Simulation summary

Calculations on the (0001) surface of Ca2Co2I in P63/mmc (slab: large) with RPBE yield an adsorption energy of OH by RPBE of -1.67 eV.